r2SCAN meta-GGA run on CaAg₅F₈ (calcium silver fluoride) (space group I4̄) finished: CBM effective mass = 10.00 m_0
r2SCAN meta-GGA run on MgCdPdO₄ (magnesium cadmium palladium oxide) (space group Imma) finished: CBM effective mass = 0.65 m_0
r²SCAN+rVV10 run on SrSnSe₂ (strontium tin selenide) (space group P2₁/m) finished: CBM effective mass = 0.28 m_0
r2SCAN meta-GGA run on Er2Si2O7 (space group P21/c) finished: CBM effective mass = 0.50 m_0
r2SCAN meta-GGA run on KAcCr2O8 (space group P-3m1) finished: CBM effective mass = 3.90 m_0
DFT-LDA run on GaPSiSe (space group P3m1) finished: CBM effective mass = 0.29 m_0
r2SCAN meta-GGA run on In₂Si₂O₇ (space group Fd3̄m) finished: CBM effective mass = 0.31 m_0
DFT (PBEsol) run on FrTl₂NbSe₄ (francium thallium niobium selenide) (space group I4̄2m) finished: CBM effective mass = 0.95 m_0
BEEF-vdW run on SrLi₂O₂ (strontium lithium oxide) (space group I4₁/amd) finished: CBM effective mass = 0.46 m_0
r2SCAN meta-GGA run on Tb(OH)₂Cl (space group P2₁/m) finished: CBM effective mass = 1.00 m_0
r²SCAN+rVV10 run on C₁₂H₂₀N₆O₈S₂Zn (space group C2/m) finished: CBM effective mass = 4.60 m_0
r²SCAN+rVV10 run on NH₄SCN (space group P2₁/c) finished: CBM effective mass = 1.20 m_0